First-principles data

Cd3Mg2SSe4 [R3m], +1.5% biaxial strain in (0001), no Poisson relaxation / DFT (r2SCAN) / mean distance to the nearest neighbour 2.607 Å / shortest distance from Mg to its first shell of neighbours 2.570 Å / longest distance from Mg to its first shell of neighbours 2.610 Å
PtAuAg2 [R-3m], +2.4% uniaxial strain along [0001], other dimensions held / DFT (r2SCAN) / mean distance to the nearest neighbour 2.841 Å / shortest distance from Ag to its first shell of neighbours 2.841 Å / longest distance from Ag to its first shell of neighbours 2.996 Å
intermetallic Ba2LaAu [P4mm], (110) surface, 11.1 Å thick film / DFT (r2SCAN) / mean distance to the nearest neighbour 3.407 Å / distance between the film's outermost nuclei 9.429 Å / shortest distance between two atoms 2.964 Å
SnCd3SeTe3 [R3m], same cell size and shape as Cd3ZnSeTe3 / hybrid DFT (HSE06) / mean distance to the nearest neighbour 2.726 Å / mean distance from the Sn site to its 4 nearest neighbours 2.944 Å
Ga2Ir4Sr4SiGe [I4mm], ε = +2.4% along [100], all other strain components zero / DFT (r2SCAN) / mean distance to the nearest neighbour 2.704 Å / shortest distance from Si to its first shell of neighbours 2.404 Å / longest distance from Si to its first shell of neighbours 2.404 Å
Ti3Zn2N [P4132], (001) surface, 8.4 Å film / DFT (r2SCAN) / mean distance to the nearest neighbour 2.163 Å / distance between the film's outermost nuclei 7.758 Å / shortest distance between two atoms 1.840 Å
Ru4NiAl5 [C2/m], +3% uniaxial strain along [010], other dimensions held / DFT (r2SCAN) / mean distance to the nearest neighbour 2.539 Å / shortest distance from Al to its first shell of neighbours 2.527 Å / longest distance from Al to its first shell of neighbours 3.061 Å
intermetallic PdNi2Sn4 [C2/m], (110) surface, 7.8 Å thick film / DFT (r2SCAN) / mean distance to the nearest neighbour 2.581 Å / distance between the film's outermost nuclei 7.023 Å / shortest distance between two atoms 2.540 Å
In2NAs [P-4m2], -2.4% biaxial strain in (001), no Poisson relaxation / DFT (r2SCAN) / mean distance to the nearest neighbour 2.292 Å / shortest distance from N to its first shell of neighbours 2.212 Å / longest distance from N to its first shell of neighbours 2.212 Å
barium oxide Ba4O3 [P-43m], +3.6% biaxial strain in (111), no Poisson relaxation / hybrid DFT (HSE06) / mean distance to the nearest neighbour 2.584 Å / shortest distance from Ba to its first shell of neighbours 2.576 Å / longest distance from Ba to its first shell of neighbours 2.633 Å
intermetallic MgScCu2Ga2 [P-3m1], (11-20) surface, 4.2 Å thick film / DFT (r2SCAN) / mean distance to the nearest neighbour 2.578 Å / distance between the film's outermost nuclei 2.636 Å / shortest distance between two atoms 2.489 Å
rubidium europium sulfide RbEuS2 [R-3m], (11-20) surface, 4.1 Å thick film / DFT (PBEsol) / mean distance to the nearest neighbour 2.792 Å / distance between the film's outermost nuclei 2.458 Å / shortest distance between two atoms 2.637 Å
SrLaAg2Ga2 [P-3m1], +2.4% uniaxial strain along [11-20], other dimensions held / DFT (r2SCAN) / mean distance to the nearest neighbour 2.906 Å / shortest distance from Sr to its first shell of neighbours 3.446 Å
MoB2 [P63/mmc], on the lattice of CrB2 / DFT (r2SCAN) / mean distance to the nearest neighbour 1.845 Å / mean distance from the Mo site to its 10 nearest neighbours 2.191 Å
rhombohedral BiAlO3 [R3c], +2.4% uniaxial strain along [11-20], other dimensions held / hybrid DFT (HSE06) / mean distance to the nearest neighbour 1.950 Å / shortest distance from O to its first shell of neighbours 1.871 Å / longest distance from O to its first shell of neighbours 2.020 Å
intermetallic SrNiCu2 [R-3m], (10-10) surface, 7.1 Å thick film / DFT (r2SCAN) / mean distance to the nearest neighbour 2.485 Å / distance between the film's outermost nuclei 6.522 Å / shortest distance between two atoms 2.300 Å
SnV4N2O [P-6m2], same cell size and shape as Ti4SnN2O / DFT (r2SCAN) / mean distance to the nearest neighbour 2.171 Å / mean distance from the V site to its first shell of neighbours 2.098 Å
beryllium zinc telluride BeZnTe2 [Pna2_1], (010) surface, 12.4 Å thick film / hybrid DFT (HSE06) / mean distance to the nearest neighbour 2.458 Å / distance between the film's outermost nuclei 10.93 Å / shortest distance between two atoms 2.347 Å
scandium titanium nitride Sc2TiN [Immm], same cell size and shape as Sc2ZrN / DFT (PBEsol) / mean distance to the nearest neighbour 2.197 Å / mean distance from the Ti site to its 2 nearest neighbours 2.225 Å
barium manganese nickel phosphide BaMnNiP2 [I-4m2], strained +1.5% in shear between [001] and [100] / DFT (r2SCAN) / mean distance to the nearest neighbour 2.436 Å / shortest distance from Ba to its first shell of neighbours 3.309 Å / longest distance from Ba to its first shell of neighbours 3.770 Å
discandium carbide (Sc2C) [Fd-3m], same cell size and shape as Hf2C / DFT (r2SCAN) / mean distance to the nearest neighbour 2.252 Å / mean distance from the Sc site to its 3 nearest neighbours 2.252 Å
scandium gallium nitride Sc6Ga2N [Fm-3m], (111) surface, 10.0 Å thick film / DFT (r2SCAN) / mean distance to the nearest neighbour 2.364 Å / distance between the film's outermost nuclei 7.748 Å / shortest distance between two atoms 2.148 Å
indium telluride In2Te [Cmcm], (100) surface, 8.7 Å thick film / DFT (r2SCAN) / mean distance to the nearest neighbour 2.995 Å / distance between the film's outermost nuclei 6.785 Å / shortest distance between two atoms 2.951 Å
zirconium zinc phosphide Zr3ZnP [Cmcm], same cell size and shape as Zr3SiP / DFT (PBEsol) / mean distance to the nearest neighbour 2.542 Å / mean distance from the Zn site to its 8 nearest neighbours 2.872 Å
FrKNaSb [P-3m1], on the lattice of FrRbNaSb / hybrid DFT (HSE06) / mean distance to the nearest neighbour 3.573 Å / mean distance from the K site to its 11 nearest neighbours 3.780 Å
rubidium dysprosium oxide RbDyO2 [R-3m], (11-20) surface, 6.9 Å thick film / DFT (PBEsol) / mean distance to the nearest neighbour 2.319 Å / distance between the film's outermost nuclei 5.867 Å / shortest distance between two atoms 2.103 Å
Ti3Ni3Ge2Si [Imm2], on the lattice of Ti3Pt3Ge2Si / DFT (r2SCAN) / mean distance to the nearest neighbour 2.527 Å / mean distance from the Ni site to its 8 nearest neighbours 2.565 Å
OsAl2B2 [P4/mbm], on the lattice of FeAl2B2 / DFT (r2SCAN) / mean distance to the nearest neighbour 2.018 Å / mean distance from the Os site to its 4 nearest neighbours 2.237 Å
intermetallic La2NiCu [Amm2], same cell size and shape as La2PdCu / DFT (r2SCAN) / mean distance to the nearest neighbour 2.795 Å / mean distance from the Ni site to its 9 nearest neighbours 3.027 Å
PbSnPo2 [R-3m], (11-20) surface, 9.2 Å film / hybrid DFT (HSE06) / mean distance to the nearest neighbour 3.063 Å / distance between the film's outermost nuclei 7.393 Å / shortest distance between two atoms 3.039 Å
GaBP2 [R3m], +1.5% biaxial strain in (10-10), no Poisson relaxation / DFT (r2SCAN) / mean distance to the nearest neighbour 2.089 Å / shortest distance from Ga to its first shell of neighbours 2.266 Å / longest distance from Ga to its first shell of neighbours 2.375 Å
Al2NP [R3m], same cell size and shape as Ga2NP / DFT (r2SCAN) / mean distance to the nearest neighbour 2.060 Å / mean distance from the Al site to its first shell of neighbours 2.148 Å